DFT results

With r²SCAN, we obtain for ScHfNi2 [Amm2] an average volume of scandium atoms by Bader partitioning of 10.9 Å³, an average volume of hafnium atoms by Bader partitioning of 15.4 Å³ and an average volume of nickel atoms by Bader partitioning of 19.0 Å³.

With r²SCAN, we obtain for BiH3O12S3 [P63] an average volume of bismuth atoms by Bader partitioning of 16.4 Å³, an average volume of hydrogen atoms by Bader partitioning of 1.7 Å³, an average volume of sulfur atoms by Bader partitioning of 3.5 Å³ and an average volume of oxygen atoms by Bader partitioning of 15.6 Å³.

With r²SCAN, we obtain for Li2NaPS4 [I-42m] an average volume of sodium atoms by Bader partitioning of 10.3 Å³, an average volume of lithium atoms by Bader partitioning of 3.7 Å³, an average volume of phosphorus atoms by Bader partitioning of 10.1 Å³ and an average volume of sulfur atoms by Bader partitioning of 33.0 Å³.

Calculations on TiNbRu2 intermetallic [P4/mmm] with r²SCAN yield an average volume of titanium atoms by Bader partitioning of 9.1 Å³, an average volume of niobium atoms by Bader partitioning of 13.4 Å³ and an average volume of ruthenium atoms by Bader partitioning of 18.9 Å³.

Calculations on YNb3Fe8 intermetallic [P3m1] with r²SCAN yield an average volume of yttrium atoms by Bader partitioning of 13.6 Å³, an average volume of niobium atoms by Bader partitioning of 16.0 Å³ and an average volume of iron atoms by Bader partitioning of 14.0 Å³.

With r²SCAN, we obtain for BaS2SeV [Amm2] an average volume of barium atoms by Bader partitioning of 26.6 Å³, an average volume of vanadium atoms by Bader partitioning of 9.2 Å³, an average volume of selenium atoms by Bader partitioning of 28.8 Å³ and an average volume of sulfur atoms by Bader partitioning of 26.4 Å³.

Calculations on LiYb(CN2)2 [Pbcn] with r²SCAN yield an average volume of lithium atoms by Bader partitioning of 3.6 Å³, an average volume of ytterbium atoms by Bader partitioning of 12.8 Å³, an average volume of carbon atoms by Bader partitioning of 6.7 Å³ and an average volume of nitrogen atoms by Bader partitioning of 17.7 Å³.

With r²SCAN, we obtain for La2Zn3Ga4Al intermetallic [P-4m2] an average volume of lanthanum atoms by Bader partitioning of 22.9 Å³, an average volume of zinc atoms by Bader partitioning of 17.4 Å³, an average volume of gallium atoms by Bader partitioning of 21.4 Å³ and an average volume of aluminum atoms by Bader partitioning of 12.8 Å³.